Ni4N [Pm-3m] by r²SCAN => net magnetization 0.2 μB/atom
Ta1 Te4 Tl3 [I-43m] by GGA-PBEsol => bulk elastic modulus 22 GPa
Co2 Ir1 Zr5 [I4/mcm] by r²SCAN => net magnetization 0.0 μB/atom
In1 O6 W1 Y1 [P42nm] by r²SCAN => EFG tensor eigenvalue V_zz for Y 6.69 ×10²¹ V/m², asymmetry parameter of the electric field gradient at Y 0.75, EFG tensor eigenvalue V_zz for In 2.83 ×10²¹ V/m², asymmetry parameter of the electric field gradient at In 0.88, absolute value of the nuclear quadrupole coupling constant of indium 52.8 MHz, highest nuclear quadrupole resonance frequency of indium 8.22 MHz